Computed values

crystal  theory  remark  result
amorphous Ge42Se29Te29  r2SCAN+rVV10  a learned potential made the glass  harmonic specific heat at 500 K 0.272 J/(g K); harmonic specific heat at 600 K 0.273 J/(g K)
melt-quenched amorphous Fe75B18Co7  r2SCAN  a learned potential made the glass  harmonic specific heat at 100 K 0.233 J/(g K); harmonic specific heat at 150 K 0.332 J/(g K); harmonic specific heat at 200 K 0.391 J/(g K); harmonic specific heat at 250 K 0.427 J/(g K); harmonic specific heat at 300 K 0.450 J/(g K); harmonic specific heat at 400 K 0.476 J/(g K)
melt-quenched amorphous Zr70Si16Ta14  r2SCAN  a learned potential made the glass  harmonic specific heat at 100 K 0.178 J/(g K); harmonic specific heat at 150 K 0.216 J/(g K); harmonic specific heat at 200 K 0.235 J/(g K); harmonic specific heat at 250 K 0.245 J/(g K); harmonic specific heat at 300 K 0.251 J/(g K); harmonic specific heat at 400 K 0.258 J/(g K)
glassy Si0.8B0.2O1.16N0.5  r2SCAN+rVV10  a learned potential made the glass  harmonic specific heat at 100 K 0.230 J/(g K); harmonic specific heat at 150 K 0.383 J/(g K); harmonic specific heat at 200 K 0.518 J/(g K); harmonic specific heat at 250 K 0.636 J/(g K); harmonic specific heat at 300 K 0.738 J/(g K); harmonic specific heat at 400 K 0.895 J/(g K)
glassy Sn0.63In0.37O1.815  r2SCAN+rVV10  a learned potential made the glass  harmonic specific heat at 500 K 0.431 J/(g K); harmonic specific heat at 600 K 0.444 J/(g K)
glassy In0.5Sn0.5O1.75  r2SCAN+rVV10  a learned potential made the glass  harmonic specific heat at 500 K 0.427 J/(g K); harmonic specific heat at 600 K 0.440 J/(g K)
glassy Ta2O5-TiO2-Nb2O5 (molar ratio 38.5:46.2:15.4)  r2SCAN+rVV10  a learned potential made the glass  harmonic specific heat at 500 K 0.456 J/(g K); harmonic specific heat at 600 K 0.473 J/(g K)
glassy Ta2O5-Ga2O3-TiO2-SiO2 (molar ratio 27.9:19.1:32.4:20.6)  r2SCAN+rVV10  a learned potential made the glass  harmonic specific heat at 500 K 0.489 J/(g K); harmonic specific heat at 600 K 0.510 J/(g K)
glassy Al2O3-SiO2 (molar ratio 41.8:58.2)  r2SCAN+rVV10  a learned potential made the glass  harmonic specific heat at 100 K 0.246 J/(g K); harmonic specific heat at 150 K 0.409 J/(g K); harmonic specific heat at 200 K 0.551 J/(g K); harmonic specific heat at 250 K 0.668 J/(g K); harmonic specific heat at 300 K 0.765 J/(g K); harmonic specific heat at 400 K 0.905 J/(g K)
glassy Te50Ga30Ge14As6  r2SCAN+rVV10  a learned potential made the glass  harmonic specific heat at 500 K 0.248 J/(g K); harmonic specific heat at 600 K 0.249 J/(g K)
glassy SiO2-La2O3-Nb2O5-Bi2O3 (molar ratio 60.1:16.8:13.3:9.8)  r2SCAN+rVV10  a learned potential made the glass  harmonic specific heat at 500 K 0.502 J/(g K); harmonic specific heat at 600 K 0.524 J/(g K)
glassy Zr50N31Al19  r2SCAN  a learned potential made the glass  harmonic specific heat at 500 K 0.424 J/(g K); harmonic specific heat at 600 K 0.433 J/(g K)